VMoS<sub>2</sub>TeSe (space group Pm, monoclinic) was studied in r2SCAN+D3(BJ) (remark: another spin order may be lower), where its total magnetic moment per formula unit equals 0.89 μB. Rb2NaVI6 (space group C2/m) was studied in r2SCAN+U+rVV10, where its total magnetic moment per formula unit equals 2.0 μB. YAu<sub>3</sub>P<sub>2</sub> (space group P2<sub>1</sub>/m, monoclinic) was studied in r2SCAN+rVV10, where its total magnetic moment equals 0.00 μB/formula unit. Fe<sub>2</sub>VO<sub>4</sub> (space group P2<sub>1</sub>/m, monoclinic) was studied in r2SCAN+U (remark: the magnetic order is undecided), where its magnetic moment equals 5.00 μB per formula unit. Within r²SCAN, Ca<sub>3</sub>Ga<sub>2</sub>Ge<sub>4</sub>O<sub>14</sub> (space group C2, monoclinic) is found to have a total spin moment of 0.00 μB/formula unit. Within r²SCAN, ZrMo3P4 (space group P-6m2) is found to have a net magnetic moment of 0.00 μB/formula unit. Within r²SCAN, SrHf(BO<sub>3</sub>)<sub>2</sub> (space group R-3, rhombohedral) is found to have a magnetic moment of 0.00 μB per formula unit. La<sub>32</sub>CTe<sub>23</sub> (space group I-4, tetragonal) was studied in r2SCAN+rVV10, where its total magnetic moment equals 0.00 μB per formula unit. Ge<sub>2</sub>As<sub>2</sub>S<sub>7</sub> (space group P-1, triclinic) was studied in r²SCAN, where its net moment equals 0.00 μB/formula unit. Within LDA, Cd<sub>2</sub>Mn<sub>2</sub>SeTe<sub>3</sub> (space group P3m1, trigonal) (remark: not the ground state) is found to have a magnetic moment of 9.98 μB per formula unit. Within r2SCAN+rVV10, RhBi<sub>2</sub> (space group P31m, trigonal) is found to have a magnetic moment of 0.00 μB/formula unit. zinc-blende ZnS was studied in HSE06+D3, where its net magnetisation per formula unit equals 0.00 μ_B. Within r²SCAN, NdMn<sub>4</sub>Si<sub>2</sub> (space group P4<sub>2</sub>/mnm, tetragonal) (remark: 4f moments left out) is found to have a net magnetisation per formula unit of 0.00 μ_B. Within PBEsol+SOC, Mn<sub>2</sub>IrCo<sub>2</sub>PtAl<sub>2</sub> (space group P-4m2, tetragonal) is found to have a net moment per formula unit of 8.99 μB. CsK2YF6 (space group F-43m) was studied in r²SCAN, where its total magnetic moment per formula unit equals 0.00 μB. Within HSE, RbFeO<sub>6</sub>Cl (space group P312, trigonal) (remark: another spin order may be lower) is found to have a net magnetic moment of 2.00 μB per formula unit.